Simulation summary

We ran r2SCAN on CdBr2 (Pnnm) and found that its conventional cell volume is 176.8 Å³ and its number of atoms in the cell is 6.